Computed values

HSE06 + SOC gives Sr₂ZnSbP (space group P2₁/m) an intrinsic S at 600 K of 380 μV/K and an intrinsic S at 900 K of 264 μV/K.
r2SCAN + SOC predicts that Ba₂Cu₂HfS₅ (space group C2/m) (remark: The undoped crystal's own electrons and holes change the coefficient by 10 μV/K or more up to 10¹⁹ per cm³ at 600 K and up to 10²⁰ at 900 K, and the second set's often at heavier doping and lower temperature too. Those values, of which some even have their sign reversed, hang on the gap, and on giving electrons and holes the same relaxation time. r2SCAN usually makes a gap too narrow. HSE06 gives these bands a gap of 1.07 eV) has an intrinsic S at room temperature of -160 μV/K, an intrinsic S at 600 K of -125 μV/K and an intrinsic S at 900 K of -112 μV/K.
r2SCAN + SOC gives Na₂Au (space group I4/mcm) (remark: The undoped crystal's own electrons and holes change the coefficient by 10 μV/K or more up to 10²¹ per cm³ at 300 K, up to 10²¹ at 600 K and up to 10²¹ at 900 K, and the second set's often at heavier doping and lower temperature too. Those values, of which some even have their sign reversed, hang on the overlap, and on giving electrons and holes the same relaxation time. r2SCAN can close a real gap) an intrinsic S at room temperature of -2 μV/K, an intrinsic S at 600 K of -4 μV/K and an intrinsic S at 900 K of -5 μV/K.
HSE06 + SOC predicts that BiTe2 (space group C2/m) has an intrinsic S at room temperature of -54 μV/K, an intrinsic S at 600 K of -22 μV/K and an intrinsic S at 900 K of 0 μV/K.
HSE06 + SOC gives La₃Au₃Bi₄ (space group I4̄3d) an intrinsic S at room temperature of -556 μV/K, an intrinsic S at 600 K of -322 μV/K and an intrinsic S at 900 K of -227 μV/K.
r2SCAN + SOC gives Ba₃P₄ (space group Fdd2) (remark: The undoped crystal's own electrons and holes change the coefficient by 10 μV/K or more up to 10¹⁸ per cm³ at 600 K and up to 10¹⁹ at 900 K, and the second set's often at heavier doping and lower temperature too. Those values, of which some even have their sign reversed, hang on the gap, and on giving electrons and holes the same relaxation time. r2SCAN usually makes a gap too narrow. HSE06 gives these bands a gap of 1.09 eV) an intrinsic S at 600 K of -163 μV/K and an intrinsic S at 900 K of -200 μV/K.
HSE06 + SOC gives InAlO₂ (space group R3̄m) an undoped a-axis Seebeck coefficient at room temperature of 217 μV/K, an undoped a-axis Seebeck coefficient at 600 K of 146 μV/K, an undoped a-axis Seebeck coefficient at 900 K of 103 μV/K, a Seebeck coefficient along c at zero doping and T = 300 K of -763 μV/K, a Seebeck coefficient along c at zero doping and T = 600 K of -533 μV/K and a Seebeck coefficient along c at zero doping and T = 900 K of -443 μV/K.
HSE06 + SOC predicts that CdZnSn2As4 (space group I-4) has an intrinsic S at room temperature of -611 μV/K, an intrinsic S at 600 K of -289 μV/K and an intrinsic S at 900 K of -185 μV/K.
HSE06 + SOC gives SrTeS₂ (space group C2/c) an intrinsic S at 900 K of -588 μV/K.
HSE06 + SOC predicts that Ag₂HgSiS₄ (space group Pmn2₁) has an intrinsic S at 900 K of -634 μV/K.
r2SCAN + SOC gives CaAl₂Ge₂ (space group P3̄m1) (remark: The undoped crystal's own electrons and holes change the coefficient by 10 μV/K or more up to 10²⁰ per cm³ at 300 K, up to 10²⁰ at 600 K and up to 10²⁰ at 900 K, and the second set's often at heavier doping and lower temperature too. Those values, of which some even have their sign reversed, hang on the overlap, and on giving electrons and holes the same relaxation time. r2SCAN can close a real gap. HSE06 gives these bands no gap) an intrinsic S at room temperature of -50 μV/K, an intrinsic S at 600 K of -65 μV/K and an intrinsic S at 900 K of -68 μV/K.
HSE06 + SOC gives InSb₂S₄F (space group C2/m) an intrinsic S at 900 K of -619 μV/K.